crystal & functional & result \\
\hline
Cr(110)/WSe₂(0001) junction & r2SCAN+rVV10 & shortest distance across 2.47 Å; interface dipole 0.657 eV \\
NbC(100)/PbSe(100) junction & r2SCAN+rVV10 & shortest distance across 2.92 Å \\
P63/mmc Ho(10-11) on R-3m SrZrN2(10-14) & r2SCAN+rVV10 & shortest distance across 2.21 Å; interface dipole 1.19 eV \\
P21212 Pd7Se4(100) on I-42d ZnGeP2(100) & r2SCAN+rVV10 & shortest distance across 2.31 Å; interface dipole 0.04 eV \\
LaH₂(111)/KTbS₂(0001) junction & r2SCAN+rVV10 & shortest distance across 2.79 Å; interface dipole 1.68 eV \\
ZrW₂(110)/AlGaN₂(100) [wurtzite (11-20)] junction & r2SCAN+rVV10 & shortest distance across 1.91 Å; interface dipole -0.382 eV \\
V₂AlC(0001)/cubic ZnS(111)A junction & r2SCAN+rVV10 & shortest distance across 2.26 Å \\
PtCoO₂(0001)/ferroelectric orthorhombic HfO₂(210) junction & r2SCAN+rVV10 & shortest distance across 1.98 Å; interface dipole 0.840 eV \\
TaB₂(101̄2)/SrTe(100) junction & r2SCAN+rVV10 & shortest distance across 2.79 Å; interface dipole 1.20 eV \\
Co₂Si(100)/t-ZrO₂(001) junction & r2SCAN+rVV10 & shortest distance across 1.84 Å; interface dipole -0.406 eV \\
Si(100)/InAs(100) junction & r2SCAN+rVV10 & shortest distance across 2.33 Å \\
Al(111)/hexagonal BN(0001) junction & r2SCAN+rVV10 & shortest distance across 3.68 Å; interface dipole 0.46 eV \\
Cu(110)/GaS(0001) junction & r2SCAN+rVV10 & shortest distance across 2.32 Å; interface dipole 0.373 eV \\
MoB₂(101̄4)/tetragonal BaTiO₃(210) junction & r2SCAN+rVV10 & shortest distance across 1.41 Å; interface dipole 1.43 eV \\
Pd₂Si(101̄0)/CrSBr(001) junction & r2SCAN+rVV10 & shortest distance across 2.69 Å; interface dipole -0.74 eV \\
SiO₂(100) (P4₁2₁2)/Ca₃BiN(110) junction & r2SCAN+rVV10 & shortest distance across 1.67 Å \\
Fd-3m MgAl2O4(100) on R-3m CuAlO2(01-12) & r2SCAN+rVV10 & shortest distance across 1.86 Å \\
Ag(110)/NbFeSb(110) junction & r2SCAN+rVV10 & shortest distance across 2.57 Å; interface dipole -0.0187 eV \\
La₁₀Si₈O₃(101̄0)/LiCoO₂(0001) junction & r2SCAN+rVV10 & shortest distance across 2.48 Å; interface dipole 2.44 eV \\
YSb(100)/SrAgP(101̄4) junction & r2SCAN+rVV10 & shortest distance across 2.83 Å; interface dipole 0.94 eV \\
NbIr₃(100)/SrHBr(001) junction & r2SCAN+rVV10 & shortest distance across 2.78 Å; interface dipole 0.786 eV \\
MoSi₂(001)/Ag₃AsS₄(010) junction & r2SCAN+rVV10 & shortest distance across 2.14 Å; interface dipole -0.62 eV \\
La₂BiO₂(101)/cubic CdS(111)A junction, coincidence cell 2 & r2SCAN+rVV10 & shortest distance across 2.27 Å; interface dipole -3.18 eV \\
MgGeP₂(001)/InGaO₃(112̄0) junction, coincidence cell 2 & r2SCAN+rVV10 & shortest distance across 1.93 Å \\
Ti(0001)/CaF₂(111) junction & r2SCAN+rVV10 & shortest distance across 2.11 Å; interface dipole 2.42 eV \\
Pn-3m Cu2O(110) on F-43m ZnS(110) & r2SCAN+rVV10 & shortest distance across 2.00 Å \\
SnF₄(001)/InP(100) junction & r2SCAN+rVV10 & shortest distance across 2.10 Å; interface dipole 1.45 eV \\
WC(101̄0)/GaSb(100) junction & r2SCAN+rVV10 & shortest distance across 2.19 Å \\
Mg(101̄0)/MgO(100) junction & r2SCAN+rVV10 & shortest distance across 2.20 Å; interface dipole 1.61 eV \\
P63/mmc Ti(10-10) on P42/mnm SnO2(101) & r2SCAN+rVV10 & shortest distance across 1.93 Å; interface dipole -1.56 eV \\
P-4m2 AlGaAs2(100) [zincblende (110)] on P41212 SiO2(100) & r2SCAN+rVV10 & shortest distance across 1.73 Å \\
Sr₂Ru₃O₁₀(101̄)/NaInS₂(101̄4) junction & r2SCAN+rVV10 & shortest distance across 1.66 Å; interface dipole 0.98 eV \\